First-principles data

Formula  Symmetry  Case  Method  Result
orthorhombic ordered TaW₀.₂₅Mo₀.₇₅  Fmmm  -  r2SCAN meta-GGA  density 14.84 g/cm³; mean nearest-neighbour (NN) spacing 2.786 Å; lattice parameter along the a axis 6.444 Å; b-axis lattice constant 9.119 Å; c 18.21 Å
rhombohedral KS₂Sc  R-3m  -  r2SCAN meta-GGA  average self-force constant of K 44 N/m; average self-force constant of Sc 125 N/m; average self-force constant of S 105 N/m
tetragonal As₂BaCa₂OSr  I4mm  -  r2SCAN meta-GGA  single-crystal elastic constant C33 86.77 GPa; single-crystal elastic constant C44 30.18 GPa; ν_H 0.214; longitudinal sound velocity v_l (polycrystalline) 4.860 km/s; polycrystalline shear wave velocity 2.930 km/s; Debye characteristic temperature from elastic data 326.0 K
trigonal Ga₃InPSb₃  P3m1  uniaxially strained by +1% along [0001]  rVV10+SOC  atomic volume 30 Å^3/atom